Calculated properties

With r²SCAN, we obtain for the (112) facet of Sr2Pt4Al3Sn [P-4m2] (outermost layer Al, subsurface Pt) an E_surf of 0.97 J/m^2.
Calculations on the (011) facet of Ti3Mo2Si3 [Amm2] with r²SCAN yield an E_surf of 2.30 J/m^2.
With r²SCAN, we obtain for the (100) surface of MgAl2O4 spinel [Fd-3m] an E_surf of 1.61 J/m^2. Measurements on MgAl2O4 (spinel, Fd-3m) find a mean surface energy of 1.8 J/m² (surface enthalpy, average over faces, derived indirectly, oxide melt solution calorimetry).
Calculations on the (104) facet of LiLa2CuO2Se2 [P4/nmm] with r²SCAN yield an E_surf of 0.62 J/m^2.
Calculations on the (100) facet of As2S5 (arsenic(V) sulfide) [Fdd2] (outermost layer S (out of AsS), subsurface As (out of AsS) and S) with r2SCAN+rVV10 yield an E_surf of 0.37 J/m^2.
Calculations on the (0001) facet of Ti3W4 [R-3m] (film thickness 19.0 Å) with PET-OMAD-S (machine-learned potential) yield an E_surf of 3.28 J/m^2.
Calculations on the (001) surface of Ca3Al2Si2 [Immm] (ending in Ca over Si) with r²SCAN yield an E_surf of 0.56 J/m^2.
Calculations on the (0001) facet of ScCrTeO6 [P-31c] with r²SCAN yield an E_surf of 1.24 J/m^2.
Calculations on the (100) facet of HfCu4Zn4 [I4/mmm] (film thickness 8.4 Å) with GGA-PBEsol yield an E_surf of 1.63 J/m^2.
With r²SCAN, we obtain for the (02-21) facet of V4Mo3Tc [R-3m] an E_surf of 3.28 J/m^2.
With HSE, we obtain for the (0001) facet of RuRh3 [P63/mmc] (film thickness 8.6 Å) (remark: doubtful: it includes the strain energy of another functional's geometry) an E_surf of 2.33 J/m^2.
With r²SCAN, we obtain for the (230) facet of Zn3CrN4 [Pmn21] (non-spin-polarized) an E_surf of 1.13 J/m^2.
With r²SCAN, we obtain for the (10-10) facet of RuB (ruthenium monoboride) [P-6m2] an E_surf of 2.75 J/m^2.
Calculations on the (110) facet of Ruddlesden-Popper Ba2ZrO4 (outermost layer a half layer of O, subsurface Ba2ZrO2) with r²SCAN yield an E_surf of 0.99 J/m^2.
Calculations on the (001) facet of TiCu3 [P4/nmm] with r²SCAN yield an E_surf of 1.73 J/m^2.
With PET-OMat-S (machine-learned potential), we obtain for the (11-20) surface of Ni2Cu2Al3 [R3m] (4.0 Å film) an E_surf of 1.46 J/m^2.
Calculations on the (010) facet of orthorhombic magnesium silicon nitride [Pna21] (outermost layer N, subsurface MgSi) with r²SCAN yield an E_surf of 2.16 J/m^2.
With rMS-RPBEl, we obtain for the (101) facet of RbSrCl2Br [P4/mbm] (film thickness 4.7 Å) (remark: doubtful: it includes the strain energy of another functional's geometry) an E_surf of 0.17 J/m^2.
With GGA-PBEsol, we obtain for the (010) facet of HCdOF [Pmn21] (film thickness 11.0 Å) an E_surf of 0.33 J/m^2.
Calculations on the (111) facet of Fe5B6 [Cmmm] with r²SCAN yield an E_surf of 1.88 J/m^2.
With r2SCAN+rVV10, we obtain for the (101) facet of NO2 (nitrogen dioxide) [Pnma] (remark: perhaps lowered by a distortion) an E_surf of 0.15 J/m^2.
With r2SCAN+rVV10, we obtain for the (109) facet of Pt4Au5 [I4/mmm] an E_surf of 1.58 J/m^2.
Calculations on the (20-1) facet of La2O3 (lanthanum(III) oxide) [C2/m] with r²SCAN yield an E_surf of 0.49 J/m^2.
Calculations on the (100) facet of NaSbSe2 [P21/c] with r2SCAN+rVV10 yield an E_surf of 0.37 J/m^2.
With r²SCAN, we obtain for the (100) surface of AgCu7Ir8Re8S32 [I-42m] an E_surf of 0.85 J/m^2.
With r²SCAN, we obtain for the (110) facet of Mn3Co4Ge6 [Cmm2] an E_surf of 1.28 J/m^2.
With r²SCAN, we obtain for the (010) surface of Cs2AgF4 [Cmce] an E_surf of 0.23 J/m^2.
Calculations on the (10-10) surface of Ba3Se2Po [P-3m1] (16.4 Å film) with HSE yield an E_surf of 0.77 J/m^2.
Calculations on the (10-10) facet of Sc3Ru3Ge2B [P-62m] (outermost layer Sc, subsurface Ge) with r²SCAN yield an E_surf of 1.94 J/m^2.
With r²SCAN, we obtain for the (22-3) facet of Ba3Tb4O9 [P21] an E_surf of 0.96 J/m^2.
Calculations on the (11-1) facet of Sr3Ta2O8 [C2/c] with r²SCAN yield an E_surf of 0.62 J/m^2.
With r²SCAN, we obtain for the (10-1) facet of Sr2TmTaO6 [P21/c] an E_surf of 1.34 J/m^2.